Crystal & Space group & Method & Entropy at 298.15 K [J/(mol K)] \\
\hline
theta-CuAl$_{2}$ & I4/mcm, no. 140 & PET-OMAD-S (machine-learned potential) & 87.72 \\